Calculated properties

According to r2SCAN, Hf6CoZn2 [P-62m] has a number of 5d electrons per hafnium atom in filled states of 3.2, a Hf 5d-band center vs. EF (occupied states) of -1.65 eV, a number of 3d electrons per cobalt atom in filled states of 7.9, a Co 3d-band center vs. EF (occupied states) of -2.15 eV, a number of 3d electrons per zinc atom in filled states of 9.9 and a Zn 3d-band center vs. EF (occupied states) of -7.00 eV. According to r2SCAN, TiNiGe [Pnma, No. 62] (-0.75% biaxial strain parallel to (001)) (remark: without LO-TO splitting) has an ω_max(Γ) of 319 cm⁻¹. At the r2SCAN level, Na6HCl5 [C2/m, No. 12] shows an energy above hull (E_hull) of 21 meV per atom, a cohesive energy of 3.05 eV atom⁻¹ and a ρ_calc of 2.08 g/cm3. According to r²SCAN+U, K2CuNpO6 [I4/m, No. 87] has an E_compound − E_competing phases of 73 meV per atom. At the r2SCAN level, YbTa2B6 [P6/mmm, No. 191] shows an imaginary part of the interband dielectric function at 3 eV of 18 and an imaginary part of the interband dielectric function at 5 eV of 9.4. According to r2SCAN, TiPd3Zn [C2/m, No. 12] has an E_f of -0.56 eV atom⁻¹. According to r²SCAN+rVV10, TlGaOSe [Pca21, No. 29] has an atomic volume of 22.0 Å3/atom. According to r2SCAN, MoNb5N6 [P-6m2, No. 187] has an E_f of -1.12 eV atom⁻¹. At the r²SCAN with spin–orbit coupling level, Cs2Li2ThTe4 [C2/m, No. 12] shows a valence-band spin splitting of 0.00 meV, a valence-band spin-splitting constant of 0.00 eV Å, a spin splitting of the conduction band of 0.00 meV and a conduction-band spin-splitting constant α of 0.00 eV Å. According to r2SCAN, La2Ti2O7 [Cmc21] (remark: has imaginary modes) has a largest imaginary phonon frequency of -91 cm⁻¹, a high-frequency edge of the phonon DOS of 838 cm⁻¹ and a highest zone-centre LO frequency of 831 cm⁻¹. At the spin-polarised G₀W₀@HSE06 (with r²SCAN+U's spin-orbit coupling added) level, spinel nickel germanate shows an exchange splitting of the conduction band minimum from G0W0 on top of HSE06 including spin-orbit coupling of 0.00 eV, an Eg (HSE06+G0W0+SOC) of 4.78 eV and an E(lowest empty d) − E_CBM (G₀W₀/HSE06 + SOC) of 0.90 eV. According to r2SCAN, ordered Y3Mg0.5Zn0.5 [I4/mmm, No. 139] has an elastic stiffness constant C11 of 79.6 GPa, an elastic stiffness constant C12 of 18.4 GPa, an elastic stiffness constant C13 of 34.3 GPa, an elastic stiffness constant C33 of 58.8 GPa, an elastic stiffness constant C44 of 41.9 GPa and an elastic stiffness constant C66 of 29.6 GPa.